Simulation summary

tetragonal MgTi (P4/nmm) by r2SCAN meta-GGA → net magnetization 0.00 μB/atom
CsCl-type TlCl, on the r2SCAN+rVV10 structure by RPA → bulk modulus 29 GPa [experiment: bulk modulus 23.6 GPa (cubic, single crystal, 293 K, from single-crystal elastic constants)]
(2-1-16)-oriented rhombohedral Sc8ZrN6 surface (R-3) by r2SCAN meta-GGA → vacuum work function 2.52 eV
orthorhombic PbCrO(BO3) (Pnma) by r2SCAN+U → formation energy from the elements -2.25 eV atom⁻¹
Pb5S3Se2 (Immm) by DFT (PBEsol) → bulk modulus 57 GPa
tetragonal FePd6Sb (P4/mmm), +3% biaxial strain in the (001) plane by DFT-LDA → atomic volume 14.8 Å³ per atom
orthorhombic FePdPt2O6 (Cmmm) by r2SCAN+U → Fe-projected spin moment magnitude from a calculation with spin-orbit coupling 3.54 Bohr magnetons
monoclinic Ba3Br5Cl (C2/c) by r2SCAN+rVV10 → EFG tensor eigenvalue V_zz for Cl -0.095 ×10²¹ V/m², asymmetry parameter of the electric field gradient at Cl 0.63, unsigned quadrupole coupling constant (QCC) of Cl 0.187 MHz, frequency of the uppermost Cl NQR line 0.100 MHz